Simulation summary

Formula; Symmetry; Method; Result
orthorhombic FeAg2; Pnma, No. 62; EAM (force field); "unit cell volume 187.1 Å³; number of atoms in the cell 12"
tetragonal W3Mo3Rh2; P-4m2, No. 115; SOGGA; "unit cell volume 119.4 Å³; number of formula units Z 1"
monoclinic Sr6SeTe5; C2/m, No. 12; r2SCAN; unit-cell volume (Z = 2) 876.7 Å³
orthorhombic CdHgSSe; Pmm2, No. 25; SevenNet-l3i5 (machine-learned potential); "unit-cell volume 228.0 Å³; number of formula units Z 2"
tetragonal Cs2BaH4; I4/mmm, No. 139; TPSS; conventional cell volume (Z = 2) 421.8 Å³
ZrTa2; P63/mmc; r2SCAN; "unit cell volume 240.5 Å³; number of formula units Z 4"
Y2ScAlO6; P-6m2; PBEsol; "unit cell volume 125.0 Å³; number of formula units Z 1; volume per atom 12.50 Å³"
tetragonal VMoS5; I4mm, No. 107; PET-MAD-S 1.6 (machine-learned potential); cell volume (14 atoms) 421.8 Å³
rhombohedral Bi4NiTe3; R3m, No. 160; r2SCAN+rVV10; "volume of the unit cell (hexagonal axes, Z = 3) 727.7 Å³; volume per atom 30.32 Å³"
Mn8CoNiPt6; P42/mcm; r2SCAN; cell volume (Z = 4) 905.6 Å³
tetragonal Sr4Bi2O; I4/mmm, No. 139; MACE-MPA-0+D3(BJ) (machine-learned potential); cell volume V (Z = 2) 431.1 Å³
monoclinic Si3Ge5; Pm, No. 6; PBEsol; "volume of the conventional unit cell 348.4 Å³; number of formula units Z 2"
tetragonal Hg2CdSeTe2; I-4m2, No. 119; Stillinger-Weber (force field); volume of the unit cell (12 atoms) 382.5 Å³
orthorhombic FrLuMnSe3; Cmcm, No. 63; r2SCAN+rVV10; unit cell volume (24 atoms) 718.6 Å³
MgGaInSe2Te2; C2; PET-MAD-S 1.6 (machine-learned potential); "unit cell volume 427.1 Å³; number of formula units Z 2"
cubic K3Sb; Fm-3m; PBE; "volume of the unit cell 627.6 Å³; number of atoms in the cell 16"
cubic LiCuTe; F-43m, No. 216; r2SCAN+rVV10; unit cell volume (Z = 4) 222.8 Å³
GeTe3; P4/mmm; MS-PBEl; "unit cell volume 117.5 Å³; number of atoms in the cell 4; volume per atom 29.38 Å³"
NbAl5; R-3c; PET-OMAD-S (machine-learned potential); "cell volume V (hexagonal axes) 573.8 Å³; number of formula units Z 6"
orthorhombic Ba3OsRu2Rh3P6; F222, No. 22; PET-MAD-S 1.6 (machine-learned potential); volume of the conventional unit cell (Z = 4) 1204 Å³
trigonal CuMoF6; P-3, No. 147; PBEsol; unit cell volume (Z = 3) 321.5 Å³
orthorhombic Rb2SnAs2; Ibam, No. 72; PBE; volume of the conventional unit cell (Z = 4) 760.8 Å³
cubic Ra (radium); Im-3m, No. 229; r2SCAN; "cell volume V 145.3 Å³; number of atoms in the cell 2"
trigonal SnSi5C6; P3m1, No. 156; PBEsol; "unit-cell volume (12 atoms) 135.1 Å³; volume per atom 11.26 Å³"